NbNiSi2 (P4/nmm); PET-OMat-S (machine-learned potential); cell volume V (Z = 2) 111.6 Å³